Calculated properties

formula  symmetry  system  theory  result
monoclinic C7H2N4O4  P21/c, no. 14  -  r2SCAN+rVV10  m_e* 3.00 m_0
orthorhombic GaTiSi  Cmcm, no. 63  +1.6% uniaxial deformation along [010]  MN15-L  computed electronic band gap 0.00 eV
monoclinic RuNdSi2  P21/m, no. 11  -  r2SCAN  temperature coefficient of resistance (TCR) at 300 K 0.38 % per K; specific electrical resistance at 77 K 4.9 μΩ cm; resistivity of a 8 nm nanowire along the most favorable of the three axes at 300 K 51 μΩ cm; current-weighted MFP at 300 K 6.8 nm; Drude relaxation time at 300 K 10 fs; electronic thermal conductivity from the Wiedemann–Franz law at 300 K 21 W/m-K
orthorhombic RhLaSi2  Cmcm, no. 63  (001) facet, outermost layer RhLaSi2, subsurface RhLaSi2  r2SCAN  outward displacement of the outermost La atoms relative to the slab centre -0.04 Å; outward displacement of the outermost Rh atoms relative to the slab centre 0.01 Å
monoclinic Ti13La2Se12  C2/m, no. 12  distant pair  PET-OMat-S (machine-learned potential)  pair interaction energy E_int (negative values indicate attraction) -1.055 eV
orthorhombic ZrY3Li3O8  C222, no. 21  -  r2SCAN  electron effective mass along c 0.62 m_0; m_e* along a 0.69 m_0; conduction-band effective mass along b 1.9 m_0
orthorhombic MnCmGe2O7  Cmme, no. 67  -  r2SCAN+U  E above hull 3 meV atom⁻¹; density 7.17 g cm⁻³; total moment μ_tot 0.00 μB per formula unit; ΔH_f (incl. SOC) -2.367 eV per atom
rhombohedral LaRa2SbO6  R-3, no. 148  +0.75% uniaxial deformation along [11-20]  DD-r2SCANH  computed min. direct gap 6.779 eV
tetragonal AgTl2AsCl6  I4/m, no. 87  -  HSE06  computed electronic band gap 2.37 eV
monoclinic HgAgPS4  Pc, no. 7  -  r2SCAN  ΔE_f -0.27 eV per atom
orthorhombic NbScB4  Immm, no. 71  -  r2SCAN  L* value 77; CIELAB a* (+ red, − green) 1; b* value 2; chroma C* 3
monoclinic NpScSr2O6  P21/c, no. 14  -  r2SCAN  energy separation to the next valence band of the same spin 0.00 eV
orthorhombic PdV3N  Cmcm, no. 63  -  r2SCAN  V 3d electron count per atom (filled states) 3.8; E_F-referenced center of mass of the occupied V 3d partial DOS -2.04 eV; Pd 4d electron count per atom (filled states) 9.1; E_F-referenced center of mass of the occupied Pd 4d partial DOS -4.01 eV; N 2p electron count per atom (filled states) 4.1; E_F-referenced center of mass of the occupied N 2p partial DOS -6.36 eV
tetragonal BiLiF4  I41/a, no. 88  holes in the valence band  r2SCAN with spin–orbit coupling  maximum S²σ/τ at 300 K 9.8 ×10¹⁰ W/(m K² s); maximum S²σ/τ at 600 K 20 ×10¹⁰ W/(m K² s); maximum S²σ/τ at 900 K 24 ×10¹⁰ W/(m K² s)
monoclinic Pd4Mg2Sr3  C2/m, no. 12  -  r2SCAN  ⟨V_Bader⟩(Sr) 21.3 Å³; ⟨V_Bader⟩(Mg) 9.9 Å³; ⟨V_Bader⟩(Pd) 34.6 Å³
Na2CrSnI6  R3  -  MACE-MPA-0 (machine-learned potential)  mean atomic volume 37.7 Å³ per atom
Ba2Nb6O15(TeO3)2  C2/m  (111) surface, ending in O over O, Te, O, Ba and O  r2SCAN  E − E_VBM of occupied surface states 0.21 eV; direction-averaged surface stress (tensile positive) 1.4 N/m
ZrAgAl  Pnma  -  r2SCAN  interband imaginary permittivity ε″ at 3 eV 11; interband imaginary permittivity ε″ at 5 eV 9.9
monoclinic Ga4SrO7  C2/c, no. 15  -  r2SCAN  elastic modulus c46 7.6 GPa
triclinic ordered Ge0.1875Si0.8125  P1, no. 1  (12-1) facet, outermost layer Ge2Si6, subsurface GeSi7, from the bulk band edges  r2SCAN  VBM depth below vacuum 5.05 eV
tetragonal BiSr2  I4/mmm, no. 139  -  r2SCAN+rVV10  thermal expansion coefficient along the a axis at 300 K 22.0 ppm/°C; thermal expansion coefficient along the b axis at 300 K 22.0 ppm/°C; α_c(300 K) 12.9 ppm/°C
trigonal potassium hexafluorogermanate  -  fluorine interstitial (F_i)  HSE06  (0/+) CTL above the VBM 1.14 eV; (0/+) CTL below the CBM 7.61 eV; (-/0) CTL above the VBM 4.13 eV; (-/0) CTL below the CBM 4.61 eV
trigonal Ga2Cu2MgY  P-3m1, no. 164  -  r2SCAN  reflectivity (450 nm) 46 %; reflectivity (550 nm) 44 %; reflectivity (633 nm) 56 %; reflectivity (650 nm) 62 %
2H-MoSe2  P63/mmc  Br on Se's site  r2SCAN+rVV10 with HSE06 band edges  emission FWHM at 300 K for hole capture in charge state 0 0.18 eV